| formula | space group | case | method | result |
|---|---|---|---|---|
| Zn2Cd2TeSe3 | C2 | - | r2SCAN | high-frequency dielectric constant ε∞ (r2SCAN) 6.86 |
| CdKRbO2 | I4mm | biaxially strained by +3% in the (001) plane | r²SCANh | theoretical minimum vertical band gap 2.774 eV; median ħω of optical transitions 7.090 eV |